Calculated properties

When Ca2MgPd3Ge4 (P-4m2) is calculated with r2SCAN, the resistivity–mean free path product along the worst axis is 19.5 ×10⁻¹⁶ Ω m².

When WRu6Al5 (Cmmm) is calculated with r2SCAN, the resistivity–mean free path product along the worst axis is 13.4 ×10⁻¹⁶ Ω m².

We ran r2SCAN on CaIr2Zn3 (Cmcm) and found that its resistivity–mean free path product along the worst axis is 30.5 ×10⁻¹⁶ Ω m².

We ran r2SCAN on Ba3Ag3Au2 (Cmcm) and found that its resistivity–mean free path product along the worst axis is 36.9 ×10⁻¹⁶ Ω m².

When Sc2Cu2Zn (Immm) is calculated with r2SCAN, the resistivity–mean free path product along the worst axis is 13.2 ×10⁻¹⁶ Ω m² and the degree of spin polarization of the current is 0.0 %.

When TbCuGe (P6_3mc) is calculated with r2SCAN, the resistivity–mean free path product along the worst axis is 94.7 ×10⁻¹⁶ Ω m².

We ran r2SCAN on ZnSn (P6_3/mmc) and found that its resistivity–mean free path product along the worst axis is 9.39 ×10⁻¹⁶ Ω m².

When CuAgZn2 (P4/mmm) is calculated with r2SCAN, the resistivity–mean free path product along the worst axis is 10.0 ×10⁻¹⁶ Ω m².